With r2SCAN shifted to the HSE06 gap, we obtain for BaSiO3 (space group P212121) a direct absorption onset at α = 1 μm⁻¹ of 7.07 eV, a calculated absorption onset energy minus bandgap of 0.69 eV, a direct absorption onset at α = 10 μm⁻¹ of 7.55 eV, a direct absorption coefficient at 589 nm of 0.00 per μm and an ideal solar cell efficiency for a 0.5 μm thick absorber with direct absorption only of 0.0 %.
With r2SCAN, we obtain for the interface between Pd and N-terminated diamond(100) a specific interface energy γi of 4.32 J/m2.
Calculations on Ni12Ga3As (space group P4/mmm) with r2SCAN yield an average QTAIM charge of Ni of -0.10 e, an average QTAIM charge of Ga of 0.46 e and an average QTAIM charge of As of -0.15 e.
Calculations on P63/mmc InSe(0001) on Fm-3m K2Pt(111) with r2SCAN+rVV10 yield an interface separation energy of 0.25 J/m2, a smallest cross-interface atomic separation of 3.23 Å and an interface dipole of 1.29 eV.
With r2SCAN+rVV10, we obtain for amorphous Si0.63B0.37O0.691N0.749 (remark: a learned potential made the glass) a P-wave velocity VP of 7.81 km/s and a shear wave velocity of 4.51 km/s.
With PBEsol, we obtain for ZnCdPt2 (space group #47) (constrained to the Pt2AgZn lattice) a density of states within about 0.2 eV of the Fermi energy of 0.250 states/eV per atom, a ⟨vF⟩ of 9.903 10⁵ m/s, a Drude plasma energy ħω_p averaged over directions of 7.255 eV and a (ρλ)_avg over directions of 10.62 10⁻¹⁶ Ω m².
With r2SCAN, we obtain for Pu3ScLi4Se8 (space group #166) an electron density-of-states effective mass of 16 m0, a CB effective density of states at 300 K of 1.6e+21 cm^-3, an energy distance to the next-lowest conduction band with the same spin orientation of 0.00 eV, an exchange splitting between the conduction band minima of the two spin channels of 0.55 eV, a mh* of 45 m0 and a m*_DOS,h of 18 m0.
With r2SCAN+U, we obtain for MoSrSiO5 (space group #15) a me* of 2.50 m0.
Calculations on Hf2SnS3Te3 (space group P3m1) with r2SCAN+rVV10 yield a lowest Γ-point phonon frequency excluding acoustic modes (imaginary reported as negative) of 16.85 1/cm.
Calculations on PtTmGe2 (space group #71) with r2SCAN yield an occupation n_4p per Ge atom of 2.9 and an occupied Ge 4p band centre relative to EF of -3.93 eV.
Calculations on LiMnGe2O6 (space group C2/c) with r2SCAN+U yield a Li-site Vzz of 0.162 ×10²¹ V/m², a ηQ(Li) of 0.96, an unsigned quadrupole coupling constant (QCC) of Li of 0.157 MHz, a highest Li NQR frequency of 0.090 MHz, a Mn-site Vzz of 2.01 ×10²¹ V/m² and a ηQ(Mn) of 0.84.
With r2SCAN, we obtain for Zn9NiMn2 (space group #2) a Mn-site Vzz of -2.42 ×10²¹ V/m², a ηQ(Mn) of 0.66, an unsigned quadrupole coupling constant (QCC) of Mn of 19.3 MHz, a highest Mn NQR frequency of 5.41 MHz, a Ni-site Vzz of -1.48 ×10²¹ V/m² and a ηQ(Ni) of 0.46.
With r2SCAN, we obtain for AlRhNiMg (space group #216) a free-carrier plasma energy without interband screening of 5.38 eV, an energy of the lowest-lying plasmon of 17.02 eV, a plasmonic quality factor −ε1/ε2 at 633 nm of 0.31, a total solar absorptance of an opaque surface of 40 %, a visible transmittance T_vis at a film thickness of 10 nm of 33 % and an average interband ε₂ between 800 and 2500 nm of 24.
With PBEsol, we obtain for Pd2LuBaP2 (space group #164) a lowest Γ-point phonon frequency excluding acoustic modes (imaginary reported as negative) of 69.37 1/cm, a basal-plane ρe-ph at 300 K of 14.76 μΩ·cm, a phonon contribution to the c-axis resistivity at 300 K of 829.4 μΩ·cm, an electron-phonon coupling parameter of 0.277 and a conduction-electron mean free path at 300 K of 11.85 nm.
With r2SCAN, we obtain for GaPt9Hf2 (space group #123) a reflectance at 450 nm of 59 %, a reflectance at 550 nm of 57 %, a reflectance at 633 nm of 58 % and a reflectance at 650 nm of 58 %.
With r2SCAN, we obtain for RhNi6Co5 (space group #65) an atomic volume of 11 Å3/atom.
With r2SCAN+rVV10, we obtain for C17H17ClN2O3 (space group #2) an occupation n_2p per N atom of 3.8, a N 2p-band center vs. VBM (occupied states) of -4.77 eV, an occupation n_3p per Cl atom of 5.1 and a Cl 3p-band center vs. VBM (occupied states) of -3.05 eV.
Calculations on C5H4N2Se2 (space group #11) (under biaxial strain of +1% in the (010) plane) with r2SCAN+rVV10 yield an atomic volume of 12 Å3/atom.
With r2SCAN, we obtain for Mn2MgLiGeAs (space group #99) an E_form of -0.5 eV atom⁻¹.
With SevenNet-0 (machine-learned potential), we obtain for AgAuBr5 (space group #12) a polycrystalline shear modulus in the Voigt-Reuss-Hill approximation of 2.51 GPa, a modulus of elasticity (Hill average) of 6.83 GPa, a ν_VRH of 0.360, a vL (polycrystal) of 1.566 km/s, a transverse elastic wave velocity in the polycrystal of 0.732 km/s and a Debye characteristic temperature from elastic data of 74.55 K.
With r2SCAN, we obtain for ZnIr4Sr2Ge3 (space group #115) a free-carrier plasma energy without interband screening of 3.56 eV, a minimum Drude plasma frequency over polarization directions of 2.90 eV, an energy of the lowest-lying plasmon of 14.52 eV, a total solar absorptance of an opaque surface of 43 %, a visible transmittance T_vis at a film thickness of 10 nm of 23 % and a spectral width of the hyperbolic regime of 0.00 eV.
With r2SCAN+rVV10, we obtain for amorphous Ge44Sb14Te31Se11 (remark: a learned potential made the glass; this method failed its lab check; its conductivities tend to be low) a harmonic (Allen-Feldman) thermal conductivity at 100 K of 0.153 W m⁻¹ K⁻¹, a harmonic (Allen-Feldman) thermal conductivity at 150 K of 0.161 W m⁻¹ K⁻¹, a harmonic (Allen-Feldman) thermal conductivity at 200 K of 0.164 W m⁻¹ K⁻¹, a harmonic (Allen-Feldman) thermal conductivity at 250 K of 0.166 W m⁻¹ K⁻¹, a harmonic (Allen-Feldman) thermal conductivity at 400 K of 0.167 W m⁻¹ K⁻¹ and a harmonic (Allen-Feldman) thermal conductivity at 500 K of 0.168 W m⁻¹ K⁻¹.
With r2SCAN shifted to the HSE06 gap, we obtain for Nd2CN2S2 (space group #12) an index of refraction along b at a wavelength of 589 nm of 2.23, a n(589 nm) at 21° from c of 2.28 and a n(589 nm) at 13° from the a axis of 2.62.
Calculations on Ni5Cu5Ti2 (space group #51) (superlattice period 2 + 2) with MACE-MPA-0 (machine-learned potential) yield a polycrystalline shear modulus in the Voigt-Reuss-Hill approximation of 67.77 GPa, a modulus of elasticity (Hill average) of 178.4 GPa, a ν_VRH of 0.316, a vL (polycrystal) of 5.596 km/s, a transverse elastic wave velocity in the polycrystal of 2.900 km/s and a Debye characteristic temperature from elastic data of 420.5 K.
With optB88-vdW, we obtain for Lu2S2Te (space group Immm) a me* of 0.33 m0.
Calculations on Cs5SbS4Br2 (space group #38) with HSE06 yield a calculated direct band gap of 3.59 eV, a bandgap calculated with spin–orbit coupling (SOC) of 3.58 eV and a calculated lowest direct bandgap including spin-orbit interaction of 3.59 eV.
With r2SCAN, we obtain for InBa2TeO6 (space group #225) an absorption cross section per unit volume of a small sphere in water from 400 to 700 nm of 7.7 μm²/μm³ and an absorption cross section per unit volume of a small sphere in water from 700 to 1350 nm of 27 μm²/μm³.
With r2SCAN, we obtain for AuRbH (space group #65) a r2SCAN gap without SOC of 0.49 eV.
With r2SCAN with HSE06 band edges, we obtain for V_Cu in CuCaSb (space group #194) (at the chemical potential limit most favorable to the defect) (remark: Its formation energy is below zero at every Fermi level, so either the crystal takes up this defect in bulk, or a competing phase that would limit it isn't listed) a defect formation energy at the valence band maximum (q = 0) of -0.33 eV and a defect formation energy at the valence band maximum (q = -1) of -0.32 eV.
Experiment gives YSF (hexagonal β, P63/mmc) a density of 3.97 g/cm³ (X-ray density). Calculations on yttrium sulfide fluoride (YSF) (space group #12) with r2SCAN yield a convex hull distance ΔE_hull of 70 meV atom⁻¹, a cohesive energy Ec of 5.93 eV atom⁻¹ and a density of 3.99 g/cm³.
With r2SCAN+rVV10, we obtain for Ti2PaNa3Te6 (space group #12) a protactinium 6d density of states at the Fermi energy per eV per protactinium atom of 0.025, a protactinium 5f density of states at the Fermi energy per eV per protactinium atom of 0.49, a titanium 3d density of states at the Fermi energy per eV per titanium atom of 0.34, a tellurium 5s density of states at the Fermi energy per eV per tellurium atom of 0.001 and a tellurium 5p density of states at the Fermi energy per eV per tellurium atom of 0.016.
Calculations on Rb3UF8 (space group I4/mmm) with r2SCAN+U yield a magnetic polarization J of 0.050 T.